First-principles data

Calculations on Hf2SnP (space group R3m) with r2SCAN yield a mean Bader charge on hafnium atoms of 1.45 e, a mean Bader charge on tin atoms of -0.98 e and a mean Bader charge on phosphorus atoms of -1.92 e.
With r2SCAN, we obtain for cubic AuBa₂ (space group Fm-3m) a mean Bader charge on barium atoms of 1.00 e and a mean Bader charge on gold atoms of -1.99 e.
Calculations on tetragonal TlRb₄Br₆ (space group P4/mnc) with r2SCAN+rVV10 yield a mean Bader charge on rubidium atoms of 0.84 e, a mean Bader charge on thallium atoms of 0.76 e and a mean Bader charge on bromine atoms of -0.69 e.
Calculations on tetragonal In₃CuPt₁₂ (space group P4/mmm) with r2SCAN yield a mean Bader charge on platinum atoms of -0.33 e, a mean Bader charge on copper atoms of 0.51 e and a mean Bader charge on indium atoms of 1.16 e.
With r2SCAN+rVV10, we obtain for orthorhombic CrScTe₄ (space group Imma) a mean Bader charge on scandium atoms of 1.62 e, a mean Bader charge on chromium atoms of 0.95 e and a mean Bader charge on tellurium atoms of -0.64 e.
With r2SCAN+rVV10, we obtain for monoclinic C₁₀H₂₂N₄S₂ (space group P2₁/c) a mean Bader charge on carbon atoms of 0.25 e, a mean Bader charge on hydrogen atoms of 0.11 e, a mean Bader charge on nitrogen atoms of -1.27 e and a mean Bader charge on sulfur atoms of 0.14 e.
With r2SCAN, we obtain for MgCoGe (space group Pnma) a mean Bader charge on magnesium atoms of 1.61 e, a mean Bader charge on cobalt atoms of -0.59 e and a mean Bader charge on germanium atoms of -1.02 e.
Calculations on Li4(O2)9 (space group P21/c) with r2SCAN yield a mean Bader charge on lithium atoms of 0.91 e and a mean Bader charge on oxygen atoms of -0.20 e.